DFT results

Task: estimate the r²SCAN result for trigonal Ba3YHf2O9 (P-3m1, no. 164).
Answer: formation energy relative to the convex hull 57 meV/atom, E_coh 6.66 eV/atom, D(E_F) 0.40 per eV per atom, band value of the electronic specific heat coefficient 14.0 mJ/(mol K²), mass density 7.18 g cm⁻³ and ΔH_f (incl. SOC) -3.423 eV/atom

Task: estimate the r²SCAN result for γ-brass Ag5Zn8.
Answer: formation energy relative to the convex hull 16 meV/atom, E_coh 2.04 eV/atom, D(E_F) 0.13 per eV per atom, band value of the electronic specific heat coefficient 3.9 mJ/(mol K²) and mass density 8.80 g cm⁻³

Q: What does r²SCAN give for CaAl4 (I4/mmm)?
A: The formation energy relative to the convex hull is 1 meV/atom, the E_coh is 3.51 eV/atom, the D(E_F) is 0.28 per eV per atom, the band value of the electronic specific heat coefficient is 3.30 mJ/(mol K²) and the mass density is 2.34 g cm⁻³.
When CaAl4 (phase not stated) is measured, the density is 2.33 g/cm³ (X-ray density).

Q: What does r²SCAN give for orthorhombic Co4Al3Ge (Pmmm, no. 47)?
A: The formation energy relative to the convex hull is 27 meV/atom, the E_coh is 4.60 eV/atom, the D(E_F) is 0.26 per eV per atom, the band value of the electronic specific heat coefficient is 4.80 mJ/(mol K²) and the mass density is 7.02 g cm⁻³.

Task: estimate the r²SCAN result for tetragonal CaAg8 (I4/mmm, no. 139).
Answer: formation energy relative to the convex hull 59 meV/atom, E_coh 2.83 eV/atom, D(E_F) 0.37 per eV per atom, band value of the electronic specific heat coefficient 7.83 mJ/(mol K²) and mass density 8.98 g cm⁻³

Task: estimate the r²SCAN result for orthorhombic PtZn2Al6 (Immm, no. 71).
Answer: formation energy relative to the convex hull 0.0 meV/atom, E_coh 3.70 eV/atom, D(E_F) 0.26 per eV per atom, band value of the electronic specific heat coefficient 5.40 mJ/(mol K²), mass density 5.25 g cm⁻³ and ΔH_f (incl. SOC) -0.349 eV/atom

Q: What does r2SCAN+rVV10 give for monoclinic K3CaCe2S6 (C2/m, no. 12)?
A: The formation energy relative to the convex hull is 0.0 meV/atom, the E_coh is 4.75 eV/atom, the D(E_F) is 0.89 per eV per atom, the band value of the electronic specific heat coefficient is 25.3 mJ/(mol K²) and the mass density is 3.25 g cm⁻³.

Q: What does r²SCAN give for orthorhombic Y2NiPtSi4 (Amm2, no. 38)?
A: The formation energy relative to the convex hull is 11 meV/atom, the E_coh is 5.61 eV/atom, the D(E_F) is 0.34 per eV per atom, the band value of the electronic specific heat coefficient is 6.40 mJ/(mol K²), the mass density is 6.61 g cm⁻³ and the ΔH_f (incl. SOC) is -0.948 eV/atom.

Q: What does r²SCAN give for hexagonal Zr3Ni2AuAl3 (P-62m, no. 189)?
A: The formation energy relative to the convex hull is 61 meV/atom, the E_coh is 5.15 eV/atom, the D(E_F) is 0.48 per eV per atom, the band value of the electronic specific heat coefficient is 10.26 mJ/(mol K²), the mass density is 7.34 g cm⁻³ and the ΔH_f (incl. SOC) is -0.653 eV/atom.

Task: estimate the r²SCAN result for orthorhombic YFe2Co2B (Cmm2, no. 35).
Answer: formation energy relative to the convex hull 90 meV/atom, E_coh 5.08 eV/atom, D(E_F) 0.40 per eV per atom, band value of the electronic specific heat coefficient 5.64 mJ/(mol K²) and mass density 7.10 g cm⁻³

Task: estimate the r²SCAN result for tetragonal Sr2Ir4ZnGa3 (P-4m2, no. 115).
Answer: formation energy relative to the convex hull 45 meV/atom, E_coh 4.76 eV/atom, D(E_F) 0.34 per eV per atom, band value of the electronic specific heat coefficient 7.9 mJ/(mol K²), mass density 10.7 g cm⁻³ and ΔH_f (incl. SOC) -0.534 eV/atom

Task: estimate the r²SCAN result for AgCuIrO4 (Imma).
Answer: formation energy relative to the convex hull 67 meV/atom, E_coh 4.24 eV/atom, D(E_F) 0.40 per eV per atom, band value of the electronic specific heat coefficient 6.65 mJ/(mol K²), mass density 8.28 g cm⁻³ and ΔH_f (incl. SOC) -0.649 eV/atom